{"compound": "MgCo3Ga2", "space_group": "P4/mmm, no. 123", "method": "DFT (r2SCAN)", "energy above hull [meV/atom]": 102, "cohesive energy [eV/atom]": 3.66, "states at Fermi level [per eV per atom]": 0.37, "unenhanced Sommerfeld coefficient [mJ/(mol K²)]": 5.22, "density [g/cm³]": 7.55}
{"compound": "TbFeGe2", "space_group": "P2_1/m, no. 11", "method": "DFT (r2SCAN)", "energy above hull [meV/atom]": 88, "states at Fermi level [per eV per atom]": 0.48, "unenhanced Sommerfeld coefficient [mJ/(mol K²)]": 4.52, "density [g/cm³]": 8.18, "net moment without 4f moments [μB per formula unit]": 0.00}
{"compound": "CaNi4Si4", "space_group": "I4/m, no. 87", "method": "DFT (r2SCAN)", "energy above hull [meV/atom]": 44, "cohesive energy [eV/atom]": 4.90, "states at Fermi level [per eV per atom]": 0.16, "unenhanced Sommerfeld coefficient [mJ/(mol K²)]": 3.42, "density [g/cm³]": 4.93}
{"compound": "TiV3Mo3", "space_group": "P-1, no. 2", "method": "DFT (r2SCAN)", "energy above hull [meV/atom]": 40, "cohesive energy [eV/atom]": 5.16, "states at Fermi level [per eV per atom]": 0.99, "unenhanced Sommerfeld coefficient [mJ/(mol K²)]": 16.38, "density [g/cm³]": 7.88}
{"compound": "Sr2AmVO6", "space_group": "Fm-3m, no. 225", "method": "DFT (r2SCAN)", "energy above hull [meV/atom]": 175, "cohesive energy [eV/atom]": 5.72, "states at Fermi level [per eV per atom]": 0.22, "unenhanced Sommerfeld coefficient [mJ/(mol K²)]": 5.2, "density [g/cm³]": 6.82, "formation energy with spin-orbit coupling [eV/atom]": -2.997}
{"compound": "La2NiAu2", "space_group": "C2/m, no. 12", "method": "DFT (r2SCAN)", "energy above hull [meV/atom]": 30, "cohesive energy [eV/atom]": 4.58, "states at Fermi level [per eV per atom]": 0.54, "unenhanced Sommerfeld coefficient [mJ/(mol K²)]": 6.40, "density [g/cm³]": 10.02, "formation energy with spin-orbit coupling [eV/atom]": -0.732}
{"compound": "Sr6CuGa", "space_group": "Amm2", "method": "DFT (r2SCAN)", "energy above hull [meV/atom]": 80, "cohesive energy [eV/atom]": 2.26, "states at Fermi level [per eV per atom]": 0.68, "unenhanced Sommerfeld coefficient [mJ/(mol K²)]": 12.80, "density [g/cm³]": 2.94}
{"compound": "Ti3TaCo4", "space_group": "R-3m, no. 166", "method": "DFT (r2SCAN)", "energy above hull [meV/atom]": 13, "cohesive energy [eV/atom]": 5.46, "states at Fermi level [per eV per atom]": 0.69, "unenhanced Sommerfeld coefficient [mJ/(mol K²)]": 13.04, "density [g/cm³]": 8.54, "formation energy with spin-orbit coupling [eV/atom]": -0.347}
{"compound": "CaCu6Au6", "space_group": "Immm, no. 71", "method": "DFT (r2SCAN)", "energy above hull [meV/atom]": 3, "cohesive energy [eV/atom]": 3.76, "states at Fermi level [per eV per atom]": 0.28, "unenhanced Sommerfeld coefficient [mJ/(mol K²)]": 8.6, "density [g/cm³]": 13.14, "formation energy with spin-orbit coupling [eV/atom]": -0.227}
{"compound": "Ca2Pt3Si", "space_group": "P6_3/mmc, no. 194", "method": "DFT (r2SCAN)", "energy above hull [meV/atom]": 40, "cohesive energy [eV/atom]": 5.34, "states at Fermi level [per eV per atom]": 0.50, "unenhanced Sommerfeld coefficient [mJ/(mol K²)]": 7.08, "density [g/cm³]": 10.73, "formation energy with spin-orbit coupling [eV/atom]": -1.009}
{"compound": "Ba5Ti4MoO15", "space_group": "Cmmm", "method": "r²SCAN+U", "energy above hull [meV/atom]": 5, "states at Fermi level [per eV per atom]": 0.03, "unenhanced Sommerfeld coefficient [mJ/(mol K²)]": 1.8, "density [g/cm³]": 6.24}
{"compound": "Pa3Ni4Si4", "space_group": "Immm, no. 71", "method": "DFT (r2SCAN)", "energy above hull [meV/atom]": 0.0, "cohesive energy [eV/atom]": 5.89, "states at Fermi level [per eV per atom]": 0.76, "unenhanced Sommerfeld coefficient [mJ/(mol K²)]": 19.6, "density [g/cm³]": 9.63, "formation energy with spin-orbit coupling [eV/atom]": -0.791}
{"compound": "Ca2IrPtAl4", "space_group": "Amm2, no. 38", "method": "DFT (r2SCAN)", "energy above hull [meV/atom]": 19, "cohesive energy [eV/atom]": 4.77, "states at Fermi level [per eV per atom]": 0.44, "unenhanced Sommerfeld coefficient [mJ/(mol K²)]": 8.24, "density [g/cm³]": 5.95, "formation energy with spin-orbit coupling [eV/atom]": -0.844}
{"compound": "Sr3Ag3Al8", "space_group": "Immm", "method": "DFT (r2SCAN)", "energy above hull [meV/atom]": 53, "cohesive energy [eV/atom]": 3.30, "states at Fermi level [per eV per atom]": 0.33, "unenhanced Sommerfeld coefficient [mJ/(mol K²)]": 10.8, "density [g/cm³]": 4.38}
{"compound": "Sr2Cu2Si", "space_group": "C2/c, no. 15", "method": "DFT (r2SCAN)", "energy above hull [meV/atom]": 73, "cohesive energy [eV/atom]": 3.43, "states at Fermi level [per eV per atom]": 0.22, "unenhanced Sommerfeld coefficient [mJ/(mol K²)]": 2.60, "density [g/cm³]": 4.82}
{"compound": "CrTeI", "space_group": "Pmmn, no. 59", "method": "r²SCAN+rVV10", "energy above hull [meV/atom]": 15, "cohesive energy [eV/atom]": 3.10, "states at Fermi level [per eV per atom]": 0.15, "unenhanced Sommerfeld coefficient [mJ/(mol K²)]": 1.08, "density [g/cm³]": 5.64, "formation energy with spin-orbit coupling [eV/atom]": -0.521}
{"compound": "Y2Ni3RuAs4", "space_group": "P-4m2", "method": "DFT (r2SCAN)", "energy above hull [meV/atom]": 82, "cohesive energy [eV/atom]": 4.81, "states at Fermi level [per eV per atom]": 0.24, "unenhanced Sommerfeld coefficient [mJ/(mol K²)]": 5.6, "density [g/cm³]": 7.71}
{"compound": "V4Rh5In", "space_group": "P4/mmm, no. 123", "method": "DFT (r2SCAN)", "energy above hull [meV/atom]": 49, "cohesive energy [eV/atom]": 5.24, "states at Fermi level [per eV per atom]": 0.69, "unenhanced Sommerfeld coefficient [mJ/(mol K²)]": 16.2, "density [g/cm³]": 9.73}
{"compound": "ScNi2Cu4", "space_group": "I4/mmm, no. 139", "method": "DFT (r2SCAN)", "energy above hull [meV/atom]": 81, "cohesive energy [eV/atom]": 4.26, "states at Fermi level [per eV per atom]": 0.49, "unenhanced Sommerfeld coefficient [mJ/(mol K²)]": 8.12, "density [g/cm³]": 7.88}
{"compound": "Ca6Ag2Zn", "space_group": "Fmmm, no. 69", "method": "DFT (r2SCAN)", "energy above hull [meV/atom]": 28, "cohesive energy [eV/atom]": 2.38, "states at Fermi level [per eV per atom]": 0.83, "unenhanced Sommerfeld coefficient [mJ/(mol K²)]": 17.55, "density [g/cm³]": 3.14}
{"compound": "Ni2PtGa", "space_group": "P4/mmm, no. 123", "method": "DFT (r2SCAN)", "energy above hull [meV/atom]": 0.0, "cohesive energy [eV/atom]": 4.85, "states at Fermi level [per eV per atom]": 0.46, "unenhanced Sommerfeld coefficient [mJ/(mol K²)]": 4.32, "density [g/cm³]": 12.7, "formation energy with spin-orbit coupling [eV/atom]": -0.383}
{"compound": "SrPt2Zn3", "space_group": "P6/mmm, no. 191", "method": "DFT (r2SCAN)", "energy above hull [meV/atom]": 24, "cohesive energy [eV/atom]": 3.59, "states at Fermi level [per eV per atom]": 0.38, "unenhanced Sommerfeld coefficient [mJ/(mol K²)]": 5.40, "density [g/cm³]": 10.17, "formation energy with spin-orbit coupling [eV/atom]": -0.640}
{"compound": "AgAu3Zn", "space_group": "P-1, no. 2", "method": "DFT (r2SCAN)", "energy above hull [meV/atom]": 0.0, "cohesive energy [eV/atom]": 3.06, "states at Fermi level [per eV per atom]": 0.26, "unenhanced Sommerfeld coefficient [mJ/(mol K²)]": 3.00, "density [g/cm³]": 15.17, "formation energy with spin-orbit coupling [eV/atom]": -0.143}
{"compound": "Sc3As2S", "space_group": "Immm, no. 71", "method": "DFT (r2SCAN)", "energy above hull [meV/atom]": 0.0, "cohesive energy [eV/atom]": 5.26, "states at Fermi level [per eV per atom]": 0.28, "unenhanced Sommerfeld coefficient [mJ/(mol K²)]": 3.96, "density [g/cm³]": 4.47}
{"compound": "Li4Sr3As4", "space_group": "Immm, no. 71", "method": "DFT (r2SCAN)", "energy above hull [meV/atom]": 0.0, "cohesive energy [eV/atom]": 3.23, "states at Fermi level [per eV per atom]": 0.017, "unenhanced Sommerfeld coefficient [mJ/(mol K²)]": 0.4, "density [g/cm³]": 4.12}
{"compound": "Y6CoTe2", "space_group": "Amm2, no. 38", "method": "r²SCAN+rVV10", "energy above hull [meV/atom]": 22, "cohesive energy [eV/atom]": 4.74, "states at Fermi level [per eV per atom]": 0.78, "unenhanced Sommerfeld coefficient [mJ/(mol K²)]": 16.65, "density [g/cm³]": 5.89, "formation energy with spin-orbit coupling [eV/atom]": -0.728}
{"compound": "Nb13Au3", "space_group": "Amm2, no. 38", "method": "DFT (r2SCAN)", "energy above hull [meV/atom]": 37, "cohesive energy [eV/atom]": 5.94, "states at Fermi level [per eV per atom]": 0.74, "unenhanced Sommerfeld coefficient [mJ/(mol K²)]": 28.2, "density [g/cm³]": 10.45, "formation energy with spin-orbit coupling [eV/atom]": -0.091}
{"compound": "Zr3Ir6Si5", "space_group": "Pmmn, no. 59", "method": "DFT (r2SCAN)", "energy above hull [meV/atom]": 42, "cohesive energy [eV/atom]": 6.95, "states at Fermi level [per eV per atom]": 0.42, "unenhanced Sommerfeld coefficient [mJ/(mol K²)]": 14.0, "density [g/cm³]": 11.84, "formation energy with spin-orbit coupling [eV/atom]": -0.991}
{"compound": "La3In2Ga2", "space_group": "C2/m, no. 12", "method": "DFT (r2SCAN)", "energy above hull [meV/atom]": 44, "cohesive energy [eV/atom]": 3.87, "states at Fermi level [per eV per atom]": 0.64, "unenhanced Sommerfeld coefficient [mJ/(mol K²)]": 10.57, "density [g/cm³]": 6.45}
{"compound": "Pd14ZnBi", "space_group": "P4/mmm, no. 123", "method": "DFT (r2SCAN)", "energy above hull [meV/atom]": 21, "cohesive energy [eV/atom]": 3.97, "states at Fermi level [per eV per atom]": 1.05, "unenhanced Sommerfeld coefficient [mJ/(mol K²)]": 39.7, "density [g/cm³]": 11.92, "formation energy with spin-orbit coupling [eV/atom]": -0.132}
{"compound": "Cr2Rh3Ir4", "space_group": "C2/m, no. 12", "method": "DFT (r2SCAN)", "energy above hull [meV/atom]": 50, "cohesive energy [eV/atom]": 5.90, "states at Fermi level [per eV per atom]": 0.91, "unenhanced Sommerfeld coefficient [mJ/(mol K²)]": 19.35, "density [g/cm³]": 15.86, "formation energy with spin-orbit coupling [eV/atom]": -0.151}
{"compound": "TiV2Cr", "space_group": "Immm, no. 71", "method": "DFT (r2SCAN)", "energy above hull [meV/atom]": 65, "cohesive energy [eV/atom]": 4.33, "states at Fermi level [per eV per atom]": 1.09, "unenhanced Sommerfeld coefficient [mJ/(mol K²)]": 10.28, "density [g/cm³]": 5.94}